Computed values

r2SCAN+rVV10 predicts that rhombohedral Cd4 Mn1 S5 in R3m, #160 has a distance to the next valence band of its spin of 0.05 eV. r2SCAN+rVV10 gives monoclinic C$_{6}$H$_{3}$FeN$_{2}$O$_{5}$ in C2/c, #15 a distance to the next valence band of its spin of 0.00 eV.